Simulation summary

Cd₂Si₂As₃P (C2) was studied in QSGW with the vertex, where its fundamental gap from vertex-corrected quasiparticle self-consistent GW equals 1.96 eV and its minimum vertical gap E_g,dir at the vertex-corrected QSGW level equals 1.96 eV.
Within QSGW with the vertex, half-Heusler VRuSb (F-43m) is found to have a fundamental gap from vertex-corrected quasiparticle self-consistent GW of 0.43 eV and a minimum vertical gap E_g,dir at the vertex-corrected QSGW level of 1.22 eV.